According to DFT-r2SCAN, tetragonal SiS2 (I-42d) (at 600 K) has a lattice thermal conductivity along the a axis of 6.2 W m-1 K-1, a phonon thermal conductivity along b of 6.2 W m-1 K-1 and a LTC along the c-axis of 7.5 W m-1 K-1.
According to DFT-r2SCAN, YRhF6 (R-3, No. 148) (at 300 K) has a lattice thermal conductivity along the a axis of 2.3 W m-1 K-1, a phonon thermal conductivity along b of 2.3 W m-1 K-1 and a LTC along the c-axis of 3.7 W m-1 K-1.
At the r2SCAN+U level, Ba4Mn3ZrO12 (R-3m) (at 600 K) shows a lattice thermal conductivity along the a axis of 2.7 W m-1 K-1, a phonon thermal conductivity along b of 2.7 W m-1 K-1 and a LTC along the c-axis of 3.1 W m-1 K-1.
According to DFT-r2SCAN, LiNbO3-type PbZnO3 (R3c) (at 600 K) has a lattice thermal conductivity along the a axis of 2.8 W m-1 K-1, a phonon thermal conductivity along b of 2.8 W m-1 K-1 and a LTC along the c-axis of 2.6 W m-1 K-1.
At the DFT-r2SCAN level, CuMgO2 (I41/amd, No. 141) (at 300 K) shows a phonon thermal conductivity (κ_ph) of 20 W m-1 K-1, a phonon thermal conductivity of the isotopically pure crystal of 21 W m-1 K-1, a κ_ph with boundary scattering for 100 nm grains of 9.8 W m-1 K-1, a lattice thermal diffusivity of 6.0 mm²/s, a C_V/V of 3.43 MJ/(m³ K) and an anharmonic linewidth/frequency (heat-capacity-weighted, %) of 2.2.
According to r2SCAN+U, Mg2VO3 (P-3m1, No. 164) (at 600 K) has a phonon thermal conductivity (κ_ph) of 14 W m-1 K-1, a phonon thermal conductivity of the isotopically pure crystal of 14 W m-1 K-1, a κ_ph with boundary scattering for 100 nm grains of 11 W m-1 K-1, a lattice thermal diffusivity of 3.4 mm²/s, a C_V/V of 4.03 MJ/(m³ K) and an anharmonic linewidth/frequency (heat-capacity-weighted, %) of 1.6.
At the DFT-r2SCAN level, AgAuF4 (I4/mcm, No. 140) (at 300 K) shows a phonon thermal conductivity (κ_ph) of 1.3 W m-1 K-1, a phonon thermal conductivity of the isotopically pure crystal of 1.3 W m-1 K-1, a κ_ph with boundary scattering for 100 nm grains of 1.1 W m-1 K-1, a lattice thermal diffusivity of 0.51 mm²/s, a C_V/V of 2.46 MJ/(m³ K) and an anharmonic linewidth/frequency (heat-capacity-weighted, %) of 7.1.
At the r2SCAN+rVV10 level, CuBr2 (C2/m) (at 300 K) shows a lattice thermal conductivity along the a axis of 0.98 W m-1 K-1, a phonon thermal conductivity along b of 7.1 W m-1 K-1 and a LTC along the c-axis of 0.56 W m-1 K-1.
According to r2SCAN+rVV10, CsLuS2 (R-3m, No. 166) (at 300 K) has a lattice thermal conductivity along the a axis of 4.9 W m-1 K-1, a phonon thermal conductivity along b of 4.9 W m-1 K-1 and a LTC along the c-axis of 3.1 W m-1 K-1.
At the DFT-r2SCAN level, kusachiite (Bi2CuO4) (at 600 K) shows a phonon thermal conductivity (κ_ph) of 2.5 W m-1 K-1, a phonon thermal conductivity of the isotopically pure crystal of 2.5 W m-1 K-1, a κ_ph with boundary scattering for 100 nm grains of 2.0 W m-1 K-1, a lattice thermal diffusivity of 0.96 mm²/s, a C_V/V of 2.61 MJ/(m³ K) and an anharmonic linewidth/frequency (heat-capacity-weighted, %) of 5.6.
According to r2SCAN+rVV10, CrAsSe4 (C2/m, No. 12) (at 600 K) (remark: metallic, and in good metals electrons carry most of the heat; the lattice part leaves out scattering by electrons, so may be too high) has a lattice thermal conductivity along the a axis of 1.4 W m-1 K-1, a phonon thermal conductivity along b of 3.6 W m-1 K-1 and a LTC along the c-axis of 4.7 W m-1 K-1.
At the DFT-r2SCAN level, β-SiB3 (at 600 K) shows a phonon thermal conductivity (κ_ph) of 18 W m-1 K-1, a phonon thermal conductivity of the isotopically pure crystal of 19 W m-1 K-1, a κ_ph with boundary scattering for 100 nm grains of 9.8 W m-1 K-1, a lattice thermal diffusivity of 5.5 mm²/s, a C_V/V of 3.35 MJ/(m³ K) and an anharmonic linewidth/frequency (heat-capacity-weighted, %) of 0.91.